First-principles data

Compound; Symmetry; System; Functional; Transition level ε(+/−) measured from the VBM [eV]; Transition level ε(+/−) measured down from the CBM [eV]
ZrSi2O6; C2/c; interstitial H; DD-RSH-CAM; 6.51; 2.67